Computed values

At the r2SCAN level, MgPtGa in P63/mmc shows a Pt 5d orbital occupancy per atom of 9.2, a DOS-weighted average of E − E$_{F}$ over occupied Pt 5d states of -3.63 eV, a Ga 4s orbital occupancy per atom of 1.4, a DOS-weighted average of E − E$_{F}$ over occupied Ga 4s states of -7.04 eV, a Ga 4p orbital occupancy per atom of 2.7 and a DOS-weighted average of E − E$_{F}$ over occupied Ga 4p states of -3.72 eV.

At the r2SCAN level, Ag$_{12}$Zn$_{2}$Ga$_{5}$ in No. 12 shows an Ag 4d orbital occupancy per atom of 9.8, a DOS-weighted average of E − E$_{F}$ over occupied Ag 4d states of -5.23 eV, a Zn 3d orbital occupancy per atom of 10, a DOS-weighted average of E − E$_{F}$ over occupied Zn 3d states of -7.79 eV, a Ga 4s orbital occupancy per atom of 1.4 and a DOS-weighted average of E − E$_{F}$ over occupied Ga 4s states of -6.30 eV.

According to r2SCAN, Sr$_{2}$Rh$_{2}$ZnGa in No. 72 has a Rh 4d orbital occupancy per atom of 8.8, a DOS-weighted average of E − E$_{F}$ over occupied Rh 4d states of -1.96 eV, a Zn 3d orbital occupancy per atom of 10, a DOS-weighted average of E − E$_{F}$ over occupied Zn 3d states of -7.15 eV, a Ga 4s orbital occupancy per atom of 1.4 and a DOS-weighted average of E − E$_{F}$ over occupied Ga 4s states of -6.58 eV.

At the r2SCAN level, Ta$_{5}$Nb$_{4}$Pt in No. 123 shows a Ta 5d orbital occupancy per atom of 3.9, a DOS-weighted average of E − E$_{F}$ over occupied Ta 5d states of -1.89 eV, a Nb 4d orbital occupancy per atom of 4.3, a DOS-weighted average of E − E$_{F}$ over occupied Nb 4d states of -1.76 eV, a Pt 5d orbital occupancy per atom of 8.8 and a DOS-weighted average of E − E$_{F}$ over occupied Pt 5d states of -4.39 eV.